crystal & space group & method & root mean square Fermi speed [×10⁶ m/s] & coupling weighted logarithmic mean phonon energy [meV] & coupling weighted root mean square phonon energy [meV] & lambda times mean square phonon energy [meV²] & phonon energy below which half of lambda lies [meV] & highest phonon energy [meV] \\
\hline
Pd$_2$LaSi$_2$ & I4/mmm, #139 & r2SCAN & 0.66 & 15 & 21 & 180 & 13 & 46 \\